First-principles data

Q: What does r2SCAN with spin–orbit coupling give for electrons in Sc2Se2S in C2/m, No. 12 (remark: The undoped crystal's own electrons and holes change the coefficient by 10 μV/K or more up to 10¹⁸ per cm³ at 900 K, and the second set's often at heavier doping and lower temperature too. Those values hang on the gap, and on giving electrons and holes the same relaxation time. r2SCAN usually makes a gap too narrow. HSE06 gives these bands a gap of 1.41 eV)?
A: The maximum PF/τ at room temperature is 13 ×10¹⁰ W/(m K² s), the maximum PF/τ at 600 K is 31 ×10¹⁰ W/(m K² s) and the maximum PF/τ at 900 K is 48 ×10¹⁰ W/(m K² s).

Task: estimate the r2SCAN with spin–orbit coupling result for electrons in Y3Ag3SnS8 in R-3m, No. 166 (remark: The undoped crystal's own electrons and holes change the coefficient by 10 μV/K or more up to 10¹⁹ per cm³ at 600 K and up to 10¹⁹ at 900 K, and the second set's often at heavier doping and lower temperature too. Those values hang on the gap, and on giving electrons and holes the same relaxation time. r2SCAN usually makes a gap too narrow. HSE06 gives these bands a gap of 1.05 eV).
Answer: maximum PF/τ at room temperature with a Seebeck coefficient of at least 100 μV/K in magnitude 5.8 ×10¹⁰ W/(m K² s)

Q: What does r2SCAN with spin–orbit coupling give for electrons in CdGa4Sb4S in R3m, No. 160 (remark: The undoped crystal's own electrons and holes change the coefficient by 10 μV/K or more up to 10¹⁸ per cm³ at 600 K and up to 10¹⁹ at 900 K, and the second set's often at heavier doping and lower temperature too. Those values hang on the gap, and on giving electrons and holes the same relaxation time. r2SCAN usually makes a gap too narrow. HSE06 gives these bands a gap of 0.55 eV)?
A: The maximum PF/τ at room temperature with a Seebeck coefficient of at least 100 μV/K in magnitude is 0.75 ×10¹⁰ W/(m K² s).

Q: What does r2SCAN with spin–orbit coupling give for holes in LaZnSbO in P4/nmm, No. 129 (remark: The undoped crystal's own electrons and holes change the coefficient by 10 μV/K or more up to 10¹⁹ per cm³ at 300 K, up to 10²⁰ at 600 K and up to 10²⁰ at 900 K, and the second set's often at heavier doping and lower temperature too. Those values, of which some even have their sign reversed, hang on the gap, and on giving electrons and holes the same relaxation time. r2SCAN can close a real gap. HSE06 gives these bands a gap of 0.36 eV)?
A: The maximum PF/τ at room temperature is 7.0 ×10¹⁰ W/(m K² s), the maximum PF/τ at 600 K is 24 ×10¹⁰ W/(m K² s) and the maximum PF/τ at 900 K is 44 ×10¹⁰ W/(m K² s).

Q: What does HSE06 with spin–orbit coupling give for electrons in Ba6Sc2W3O18 in R-3m, No. 166?
A: The maximum PF/τ at room temperature is 20 ×10¹⁰ W/(m K² s), the maximum PF/τ at 600 K is 24 ×10¹⁰ W/(m K² s) and the maximum PF/τ at 900 K is 25 ×10¹⁰ W/(m K² s).

Q: What does r2SCAN with spin–orbit coupling give for electrons in Sr2Ta2O7 in Fd-3m, No. 227?
A: The maximum PF/τ at room temperature with a Seebeck coefficient of at least 100 μV/K in magnitude is 8.6 ×10¹⁰ W/(m K² s).

Task: estimate the HSE06 with spin–orbit coupling result for holes in BaYCuTe3 in Cmcm, No. 63.
Answer: maximum PF/τ at room temperature with a Seebeck coefficient of at least 100 μV/K in magnitude 3.2 ×10¹⁰ W/(m K² s)

Task: estimate the r2SCAN with spin–orbit coupling result for holes in La2GeMoO8 in I-4 (remark: The holes are so heavy that they may hop rather than move in bands, which the calculation assumes).
Answer: maximum PF/τ at room temperature 16 ×10¹⁰ W/(m K² s), maximum PF/τ at 600 K 17 ×10¹⁰ W/(m K² s) and maximum PF/τ at 900 K 16 ×10¹⁰ W/(m K² s)

Task: estimate the HSE06 with spin–orbit coupling result for holes in Pb2HgO2Cl2 in C2/m, No. 12.
Answer: maximum PF/τ at room temperature 4.6 ×10¹⁰ W/(m K² s), maximum PF/τ at 600 K 14 ×10¹⁰ W/(m K² s) and maximum PF/τ at 900 K 24 ×10¹⁰ W/(m K² s)

Task: estimate the r2SCAN with spin–orbit coupling result for holes in fergusonite LuNbO4 in C2/c, No. 15.
Answer: maximum PF/τ at room temperature 9.5 ×10¹⁰ W/(m K² s), maximum PF/τ at 600 K 22 ×10¹⁰ W/(m K² s) and maximum PF/τ at 900 K 25 ×10¹⁰ W/(m K² s)

Q: What does HSE06 with spin–orbit coupling give for electrons in HgGaSbTe in R3m, No. 160?
A: The maximum PF/τ at room temperature is 1.1 ×10¹⁰ W/(m K² s), the maximum PF/τ at 600 K is 6.2 ×10¹⁰ W/(m K² s) and the maximum PF/τ at 900 K is 18 ×10¹⁰ W/(m K² s).

Task: estimate the HSE06 with spin–orbit coupling result for holes in Sr2CaMoO6 in Pmmn, No. 59.
Answer: maximum PF/τ at room temperature 14 ×10¹⁰ W/(m K² s), maximum PF/τ at 600 K 36 ×10¹⁰ W/(m K² s) and maximum PF/τ at 900 K 51 ×10¹⁰ W/(m K² s)

Q: What does HSE06 with spin–orbit coupling give for electrons in K2CuTaSe4 in Fddd, No. 70?
A: The maximum PF/τ at room temperature is 11 ×10¹⁰ W/(m K² s), the maximum PF/τ at 600 K is 16 ×10¹⁰ W/(m K² s) and the maximum PF/τ at 900 K is 18 ×10¹⁰ W/(m K² s).

Q: What does r2SCAN with spin–orbit coupling give for electrons in AgCO2 in P21/c, No. 14?
A: The maximum PF/τ at room temperature is 13 ×10¹⁰ W/(m K² s), the maximum PF/τ at 600 K is 25 ×10¹⁰ W/(m K² s) and the maximum PF/τ at 900 K is 32 ×10¹⁰ W/(m K² s).

Task: estimate the r2SCAN with spin–orbit coupling result for holes in hexagonal Ho(OH)3.
Answer: maximum PF/τ at room temperature 5.0 ×10¹⁰ W/(m K² s), maximum PF/τ at 600 K 17 ×10¹⁰ W/(m K² s) and maximum PF/τ at 900 K 28 ×10¹⁰ W/(m K² s)

Task: estimate the r2SCAN with spin–orbit coupling result for holes in Bi7O5F11 in C2, No. 5 (remark: The holes are so heavy that they may hop rather than move in bands, which the calculation assumes).
Answer: maximum PF/τ at room temperature 7.9 ×10¹⁰ W/(m K² s) and maximum PF/τ at 600 K 7.3 ×10¹⁰ W/(m K² s)

Q: What does r2SCAN with spin–orbit coupling give for electrons in CdCON2H4Cl2 in P-1, No. 2?
A: The maximum PF/τ at room temperature is 3.2 ×10¹⁰ W/(m K² s), the maximum PF/τ at 600 K is 8.4 ×10¹⁰ W/(m K² s) and the maximum PF/τ at 900 K is 13 ×10¹⁰ W/(m K² s).

Q: What does r2SCAN with spin–orbit coupling give for electrons in ScGe2TaO8 in I-4m2, No. 119?
A: The maximum PF/τ at room temperature is 12 ×10¹⁰ W/(m K² s), the maximum PF/τ at 600 K is 26 ×10¹⁰ W/(m K² s) and the maximum PF/τ at 900 K is 30 ×10¹⁰ W/(m K² s).

Q: What does r2SCAN with spin–orbit coupling give for holes in BaMg5Si3 in Cmcm, No. 63 (remark: The undoped crystal's own electrons and holes change the coefficient by 10 μV/K or more up to 10¹⁹ per cm³ at 300 K, up to 10²⁰ at 600 K and up to 10²⁰ at 900 K, and the second set's often at heavier doping and lower temperature too. Those values, of which some even have their sign reversed, hang on the overlap, and on giving electrons and holes the same relaxation time. r2SCAN can close a real gap. HSE06 gives these bands a gap of 0.07 eV)?
A: The maximum PF/τ at room temperature with a Seebeck coefficient of at least 100 μV/K in magnitude is 8.8 ×10¹⁰ W/(m K² s), the maximum PF/τ at 600 K with a Seebeck coefficient of at least 100 μV/K in magnitude is 23 ×10¹⁰ W/(m K² s) and the maximum PF/τ at 900 K with a Seebeck coefficient of at least 100 μV/K in magnitude is 39 ×10¹⁰ W/(m K² s).

Task: estimate the HSE06 with spin–orbit coupling result for electrons in Ga3VO7 in R3m, No. 160 (remark: The electrons are so heavy that they may hop rather than move in bands, which the calculation assumes).
Answer: maximum PF/τ at room temperature 21 ×10¹⁰ W/(m K² s), maximum PF/τ at 600 K 20 ×10¹⁰ W/(m K² s) and maximum PF/τ at 900 K 16 ×10¹⁰ W/(m K² s)

Task: estimate the HSE06 with spin–orbit coupling result for electrons in beta-Sn2P2O7 in P-1.
Answer: maximum PF/τ at room temperature 4.1 ×10¹⁰ W/(m K² s), maximum PF/τ at 600 K 9.3 ×10¹⁰ W/(m K² s) and maximum PF/τ at 900 K 12 ×10¹⁰ W/(m K² s)

Task: estimate the r2SCAN with spin–orbit coupling result for holes in ZnCN2 in R-3m.
Answer: maximum PF/τ at room temperature 66 ×10¹⁰ W/(m K² s), maximum PF/τ at 600 K 120 ×10¹⁰ W/(m K² s) and maximum PF/τ at 900 K 160 ×10¹⁰ W/(m K² s)

Task: estimate the r2SCAN with spin–orbit coupling result for holes in ordered GaSb0.75As0.25 in I-42m, No. 121 (remark: The undoped crystal's own electrons and holes change the coefficient by 10 μV/K or more up to 10¹⁸ per cm³ at 600 K and up to 10¹⁹ at 900 K, and the second set's often at heavier doping and lower temperature too. Those values, of which some even have their sign reversed, hang on the gap, and on giving electrons and holes the same relaxation time. r2SCAN usually makes a gap too narrow. HSE06 gives these bands a gap of 0.73 eV).
Answer: maximum PF/τ at room temperature 4.7 ×10¹⁰ W/(m K² s), maximum PF/τ at 600 K 18 ×10¹⁰ W/(m K² s) and maximum PF/τ at 900 K 38 ×10¹⁰ W/(m K² s)

Q: What does HSE06 with spin–orbit coupling give for electrons in ordered Mg0.25Zn0.75F2 in Cm, No. 8?
A: The maximum PF/τ at room temperature is 3.0 ×10¹⁰ W/(m K² s), the maximum PF/τ at 600 K is 8.5 ×10¹⁰ W/(m K² s) and the maximum PF/τ at 900 K is 15 ×10¹⁰ W/(m K² s).